Calculations on Y2Si2O7 (space group Fd-3m) with r²SCAN yield a volume of the unit cell of 888.8 Å³, a number of atoms in the cell of 88 and a volume per atom of 10.10 Å³.